{"compound": "La3Ga5NbO14 (1 0 0)", "space_group": "C2, No. 5", "method": "r2SCAN", "CO adsorption energy at a metal or metalloid cation site [eV]": -0.36}
{"compound": "In2IrO6", "space_group": "Pnnm", "system": "at 300 K", "method": "r2SCAN", "grain-interior phonon thermal conductivity parallel to a at 100 nm grain size [W/m-K]": 2.3, "κL along b in a single 100 nm grain [W/m-K]": 5.0, "c-axis lattice thermal conductivity of a single 100 nm grain [W/m-K]": 3.8}
{"compound": "Cs3YBi2S6", "space_group": "C2/m", "method": "r2SCAN+rVV10 shifted to the HSE06 gap", "index of refraction at 589 nm for light polarized perpendicular to the ab-plane": 2.58, "index of refraction along b at a wavelength of 589 nm": 2.82, "a-axis refractive index at 589 nm": 2.82}
{"compound": "Ti2BiS", "space_group": "R-3m, No. 166", "method": "r2SCAN", "principal component of the electric field gradient at the titanium site [×10²¹ V/m²]": -0.40, "electric field gradient asymmetry η at the titanium nucleus": 0.00, "Ti quadrupolar coupling magnitude [MHz]": 2.38, "max. NQR freq. (Ti) [MHz]": 0.510, "principal component of the electric field gradient at the bismuth site [×10²¹ V/m²]": -31.1, "electric field gradient asymmetry η at the bismuth nucleus": 0.00}